Simulation summary

Within r2SCAN+U+rVV10, MnCa5Br12 [C2/m] is found to have a mean Bader charge (Ca) of 1.56 e, a mean Bader charge (Mn) of 1.36 e and a mean Bader charge (Br) of -0.76 e.
Within PBEsol, Mn3Mo2Si [R-3m] (lattice fixed to that of Nb2Mn3Si) is found to have a net magnetic moment of 0.70 μB/atom.